Calculated properties

As4 Hf1 Pd4 Ti2 (space group Pm, No. 6) by r²SCAN -> electron occupation of the 4s subshell per arsenic atom 1.6, As 4s-band center vs. E_F (occupied states) -12.04 eV, electron occupation of the 4p subshell per arsenic atom 3.7, As 4p-band center vs. E_F (occupied states) -4.17 eV
In1 Sn1 Zr6 (space group P-6m2, No. 187) by r²SCAN -> electron occupation of the 4d subshell per zirconium atom 3.1, Zr 4d-band center vs. E_F (occupied states) -1.52 eV, electron occupation of the 5s subshell per indium atom 1.1, In 5s-band center vs. E_F (occupied states) -6.32 eV, electron occupation of the 5p subshell per indium atom 2.4, In 5p-band center vs. E_F (occupied states) -2.41 eV
Co2 Li5 Ni3 O10 (space group P-1, No. 2) by r2SCAN+U -> electron occupation of the 3d subshell per nickel atom 8.2, centre of gravity of the occupied Ni 3d states with respect to the top of the valence band -3.10 eV, electron occupation of the 3d subshell per cobalt atom 6.9, centre of gravity of the occupied Co 3d states with respect to the top of the valence band -3.80 eV, electron occupation of the 2p subshell per oxygen atom 5.1, centre of gravity of the occupied O 2p states with respect to the top of the valence band -3.21 eV
double perovskite Ba2MnMoO6 (space group Fm-3m) by r2SCAN+U -> electron occupation of the 2p subshell per oxygen atom 5.1, centre of gravity of the occupied O 2p states with respect to the top of the valence band -3.12 eV
Ca2FeN2 (space group C2/m) by r²SCAN -> electron occupation of the 3d subshell per iron atom 6.4, centre of gravity of the occupied Fe 3d states with respect to the top of the valence band -3.06 eV, electron occupation of the 2p subshell per nitrogen atom 4.6, centre of gravity of the occupied N 2p states with respect to the top of the valence band -3.00 eV
Bi2 Cu1 Ti6 (space group P-62m, No. 189) by r²SCAN -> electron occupation of the 6p subshell per bismuth atom 3.8, Bi 6p-band center vs. E_F (occupied states) -3.69 eV
B1 Mg1 Rh3 (space group Pm-3m, No. 221) by r²SCAN -> electron occupation of the 4d subshell per rhodium atom 8.3, Rh 4d-band center vs. E_F (occupied states) -2.50 eV, electron occupation of the 2p subshell per boron atom 2.5, B 2p-band center vs. E_F (occupied states) -4.41 eV
La2Cu15Zn2 (space group R-3m) by r²SCAN -> electron occupation of the 3d subshell per zinc atom 10, Zn 3d-band center vs. E_F (occupied states) -7.70 eV